Computed values

Q: What does GGA-PBEsol give for B2Be3O6 (P4_2/mnm)?
A: The unit-cell volume is 152.0 Å³ and the number of formula units Z is 2.

Task: estimate the GGA-PBEsol result for IrRh4V (Cmmm).
Answer: unit cell volume 161.1 Å³ and number of formula units Z 2

Task: estimate the GGA-PBEsol result for Ag4Te4Ti (I-42m).
Answer: unit cell volume 503.5 Å³ and number of atoms in the cell 18

Q: What does PET-OMat-S (machine-learned potential) give for Fe6AlSi (P-6m2)?
A: The volume of the conventional unit cell is 93.44 Å³, the number of atoms in the cell is 8 and the volume per atom is 11.68 Å³.

Task: estimate the PBE+U result for CsF6MgV (Imma).
Answer: volume of the conventional unit cell 585.7 Å³ and number of atoms in the cell 36

Task: estimate the r²SCAN result for Ge2PtTaZr (Cm).
Answer: cell volume 343.5 Å³ and number of atoms in the cell 20

Task: estimate the GGA-PBEsol result for Ca3NZn (Pm-3m).
Answer: conventional cell volume (Z = 1) 112.3 Å³

Task: estimate the r²SCAN+rVV10 result for CdTe2 (Cc).
Answer: volume of the conventional unit cell (Z = 8) 836.6 Å³